First-principles data

We ran r2SCAN+rVV10 on Cs₄AuH₂Cl in P2/m and found that its CBM effective mass is 0.53 m₀.